{"formula": "triclinic C₁₂H₁₀BiBr₃N₂", "sg": "P-1", "xc": "r2SCAN+rVV10", "average Bader volume of N [Å³]": 14.5, "average Bader volume of H [Å³]": 6.2, "average Bader volume of C [Å³]": 10.8, "average Bader volume of Bi [Å³]": 21.7, "average Bader volume of Br [Å³]": 39.0}
{"formula": "orthorhombic ordered BaMg₀.₅Zn₁.₅", "sg": "Cmcm", "xc": "r²SCAN", "hyperbolic bandwidth [eV]": 0.00, "mean interband ε″ (800–2500 nm)": 28}
{"formula": "orthorhombic KLi₂BO₃ (011)", "sg": "Pnma", "case": "terminated by K over Li and O, from the bulk band edges", "xc": "r²SCAN", "VBM depth below vacuum [eV]": 2.82}
{"formula": "orthorhombic ordered Ta₀.₇₅Nb₀.₂₅Mo₂", "sg": "Immm", "xc": "r²SCAN", "bare intraband plasma frequency ħω_p [eV]": 6.80, "minimum Drude plasma frequency over polarization directions [eV]": 6.46, "lowest plasmon energy ħω_pl [eV]": 10.89, "localized surface plasmon resonance quality factor −ε1/ε2 at 633 nm": 0.00, "αs (opaque sample) [%]": 35, "daylight transmission at 10 nm thickness [%]": 17}
{"formula": "monoclinic MgAl₂Te₂Se₂", "sg": "C2", "xc": "r2SCAN+rVV10", "electron effective mass m* [m_e]": 0.36}
{"formula": "Mg6Pd5In", "sg": "Immm", "xc": "r²SCAN", "modulus of rigidity (G) [GPa]": 29.4, "Young's modulus E [GPa]": 79.7, "Poisson's ratio": 0.36, "theoretical density [g/cc]": 6.60, "bulk modulus of elasticity [GPa]": 91.7, "universal anisotropic index": 5.4}
{"formula": "LiBa3Nb2O9", "sg": "P-3m1", "xc": "r²SCAN", "unit-cell parameter a [Å]": 5.815, "lattice parameter c [Å]": 7.185}
{"formula": "SrMgInAl2", "sg": "Imm2", "xc": "r²SCAN", "real part ε1 of the complex permittivity for 633 nm light": 2.0, "imaginary part of the dielectric function at 633 nm": 32}
{"formula": "hexagonal SrO", "sg": "P6₃/mmc", "xc": "r²SCAN", "r2SCAN-calculated gap in the absence of spin-orbit effects [eV]": 3.03, "experiment": "SrO (Fm-3m): band gap = 5.8 eV"}
{"formula": "monoclinic CrNbMoO₆", "sg": "C2/c", "xc": "r2SCAN+U", "hull distance [meV per atom]": 68, "theoretical density [g/cc]": 5.67}
{"formula": "monoclinic Cu₃SeAt", "sg": "Cm", "xc": "r2SCAN+rVV10", "Bader partial charge averaged over Cu sites [e]": 0.27, "Bader partial charge averaged over Se sites [e]": -0.58, "Bader partial charge averaged over At sites [e]": -0.23}
{"formula": "tetragonal Sc₂HfAs₂", "sg": "P4/mbm", "xc": "r²SCAN", "DOS(EF) (with SOC) [per eV per atom]": 0.45}
{"formula": "tetragonal CdGeN₂", "sg": "I-42d", "case": "O on the N site, in equilibrium with the competing phases the host would decompose into", "xc": "r2SCAN with HSE06 band edges", "E_f(q = +1, EF = E_VBM) [eV]": -1.63, "E_f(q = 0, EF = E_VBM) [eV]": 0.38}
{"formula": "trigonal La₂Co₂ZnCd", "sg": "P-3m1", "xc": "PBEsol+DMFT", "long-time d-shell moment in the paramagnet (maximum over sites) [Bohr magnetons]": 0.549, "maximum equal-time d-shell moment [Bohr magnetons]": 1.492, "mass enhancement m*/m": 1.515}
{"formula": "h-BN", "case": "As at an interstitial site", "xc": "r2SCAN+rVV10 with HSE06 band edges", "ZPL energy for hole capture by the -1 charge state [eV]": 3.21, "structural relaxation energy after a defect of charge -1 captures a hole [eV]": 0.69, "mean phonon energy of the q → q + 1 hole-capture transition with q = -1 [meV]": 95, "Huang–Rhys factor (lower bound) for hole capture in the -1 charge state": 7.2, "classical barrier for nonradiative hole capture in charge state -1 [eV]": 2.31, "emission peak energy for radiative hole capture in charge state -1 [eV]": 2.52}
{"formula": "hexagonal Y₁₀Ga₃Bi₃", "sg": "P-62m", "xc": "r²SCAN", "remark": "metallic, and in good metals electrons carry most of the heat", "B/G": 1.48, "longitudinal wave velocity [km/s]": 4.32, "transverse elastic wave velocity vt [km/s]": 2.57, "average speed of sound [km/s]": 2.85, "Debye characteristic temperature [K]": 280, "lower limit of lattice thermal conductivity [W m⁻¹ K⁻¹]": 0.57}
{"formula": "orthorhombic NbBr₂F₂", "sg": "Immm", "xc": "r2SCAN+rVV10", "principal component of the electric field gradient at the niobium site [×10²¹ V/m²]": -14.2, "asymmetry parameter η of the Nb EFG tensor": 0.13, "absolute value of eQV_zz/h at the niobium nucleus [MHz]": 110, "highest ν_NQR(Nb) [MHz]": 18.3, "principal component of the electric field gradient at the fluorine site [×10²¹ V/m²]": 0.77, "asymmetry parameter η of the F EFG tensor": 0.05}
{"formula": "cubic Ta₂CrCu", "sg": "Fm-3m", "xc": "MACE-MPA-0 (machine-learned potential)", "volume [Å^3/atom]": 14.9}
{"formula": "ceria (CeO₂)", "case": "Y on the Ce site", "xc": "r2SCAN with HSE06 band edges", "remark": "further charges may be stable", "trap level Et − Ev (2+/+) [eV]": 0.84, "trap depth Ec − Et (2+/+) [eV]": 2.67, "trap level Et − Ev (+/−) [eV]": 0.89, "trap depth Ec − Et (+/−) [eV]": 2.62}
{"formula": "rhombohedral LiLa₂FeO₆", "sg": "R-3", "xc": "r2SCAN+U", "mean Fe spin magnetic moment including the spin polarization it induces [Bohr magnetons]": 3}
{"formula": "rhombohedral Ba₇Hf(BO₃)₆", "sg": "R-3", "xc": "r²SCAN", "electron effective mass for density of states calculations [m_e]": 0.72, "conduction-band effective DOS at 300 K [per cm³]": 1.5e+19, "energy offset of the second conduction band from the first [eV]": 0.19, "effective mass of a hole (m*h) [m_e]": 7.1, "m*_DOS,h [m_e]": 14, "effective DOS Nv (T = 300 K) [per cm³]": 1.3e+21}
{"formula": "orthorhombic BaW₃O₉", "sg": "Pmma", "xc": "r2SCAN+U", "Bader partial charge averaged over Ba sites [e]": 1.66, "Bader partial charge averaged over W sites [e]": 3.02, "Bader partial charge averaged over O sites [e]": -1.19}
{"formula": "triclinic C₁₃H₁₄Cl₂N₂O₂RuS", "sg": "P-1", "xc": "r2SCAN+rVV10", "number of electrons in occupied 2p states per N atom": 3.1, "N 2p-band center vs. VBM (occupied states) [eV]": -6.47, "number of electrons in occupied 1s states per H atom": 0.7, "H 1s-band center vs. VBM (occupied states) [eV]": -5.94, "number of electrons in occupied 4d states per Ru atom": 6.3, "Ru 4d-band center vs. VBM (occupied states) [eV]": -2.56}
{"formula": "CuNCO", "sg": "P21/m", "case": "-1.5% biaxial strain in the (001) plane", "xc": "HSE06+D3", "d_max from O to its first coordination shell [Å]": 1.179, "strain perpendicular to the (001) plane [%]": 1.692}
{"formula": "orthorhombic Ti₂NbP", "sg": "Pnma", "xc": "r²SCAN", "reflectivity (450 nm) [%]": 56, "reflectivity (550 nm) [%]": 55, "reflectivity (633 nm) [%]": 56, "reflectivity (650 nm) [%]": 57}
{"formula": "hexagonal CaYPd₄Mg₂", "sg": "P-6m2", "xc": "r²SCAN", "phonon-limited basal-plane resistivity at 300 K [μΩ·cm]": 10.23, "phonon-limited electrical resistivity ρc at 300 K [μΩ·cm]": 15.71, "electron-phonon coupling constant λ": 0.207, "electronic mean free path at T = 300 K [nm]": 13.32}
{"formula": "hexagonal BaAg₄In₆", "sg": "P-6m2", "xc": "r²SCAN", "compression modulus [GPa]": 57}
{"formula": "In₂Te₅(I)", "sg": "Cc", "case": "vacancy on the In sublattice, lattice site 4a (0.01 0.38 0.17), growth environment most favourable for its incorporation", "xc": "r2SCAN+rVV10 with HSE06 band edges", "E_f(q = -1, EF = E_VBM) [eV]": 1.81}
{"formula": "SrCa2Rh6P6", "sg": "Immm", "xc": "r²SCAN", "reflectivity (450 nm) [%]": 45, "reflectivity (550 nm) [%]": 44, "reflectivity (633 nm) [%]": 49, "reflectivity (650 nm) [%]": 49}
{"formula": "tetragonal YbFe₂Si₂", "sg": "I4/mmm", "xc": "r²SCAN", "CIE L*": 74, "a* value": 2, "b*": 9, "CIE 1976 a,b chroma": 9}
{"formula": "orthorhombic ScZrCo₂Al", "sg": "Imm2", "xc": "r²SCAN", "principal component of the electric field gradient at the aluminum site [×10²¹ V/m²]": 3.60, "asymmetry parameter η of the Al EFG tensor": 0.65, "absolute value of eQV_zz/h at the aluminum nucleus [MHz]": 12.8, "highest ν_NQR(Al) [MHz]": 3.58}
{"formula": "monoclinic Pt₁₄CuGe (11-2)", "sg": "P2", "xc": "r²SCAN", "surface energy per unit area [J m⁻²]": 1.74}